| compound | symmetry | method | result | experiment |
|---|---|---|---|---|
| triclinic MgCoO3 | P-1 | r²SCAN+U and HSE06 | high-frequency dielectric constant 5.97; ionic part of the relative permittivity 5.65; optical refractive index 2.44; n_max − n_min 0.497; optical reflectivity at photon energies below E_g 0.176; electronic part of the polarisability (α_el) 6.98 Å³ per formula unit | - |
| Mg3MoN4 | C2/m | hybrid DFT (HSE06) | high-frequency dielectric constant 5.08; optical refractive index 2.25; n_max − n_min 0.084; optical reflectivity at photon energies below E_g 0.148; electronic part of the polarisability (α_el) 13.4 Å³ per formula unit | - |
| NiAs-type MgTe | - | hybrid DFT (HSE06) | high-frequency dielectric constant 7.75; optical refractive index 2.78; n_max − n_min 0.019; optical reflectivity at photon energies below E_g 0.222; electronic part of the polarisability (α_el) 8.60 Å³ per formula unit | - |
| tetragonal AgAlGeO4 | I-4 | DFT (r2SCAN) | high-frequency dielectric constant 3.05; ionic part of the relative permittivity 3.61; optical refractive index 1.75; n_max − n_min 0.001; optical reflectivity at photon energies below E_g 0.074; electronic part of the polarisability (α_el) 9.69 Å³ per formula unit | - |
| Sn2P2S6 | Pc | DFT (r2SCAN) | high-frequency dielectric constant 6.51; ionic part of the relative permittivity 17.3; optical refractive index 2.55; n_max − n_min 0.167; optical reflectivity at photon energies below E_g 0.191; electronic part of the polarisability (α_el) 38.1 Å³ per formula unit | refractive index 2.8 (single crystal, at 1313 nm) |
| triclinic ZnVO3 | P-1 | hybrid DFT (HSE06) | high-frequency dielectric constant 4.97; optical refractive index 2.23; n_max − n_min 0.315; optical reflectivity at photon energies below E_g 0.145; electronic part of the polarisability (α_el) 7.05 Å³ per formula unit | - |
| orthorhombic Ge2Ta2O7 | Cmc21 | hybrid DFT (HSE06) | high-frequency dielectric constant 4.96; optical refractive index 2.23; n_max − n_min 0.050; optical reflectivity at photon energies below E_g 0.145; electronic part of the polarisability (α_el) 19.7 Å³ per formula unit | - |
| PbLa3VO8 | Cmcm | DFT (r2SCAN) | high-frequency dielectric constant 4.43; ionic part of the relative permittivity 13.8; optical refractive index 2.10; n_max − n_min 0.021; optical reflectivity at photon energies below E_g 0.127; electronic part of the polarisability (α_el) 26.6 Å³ per formula unit | - |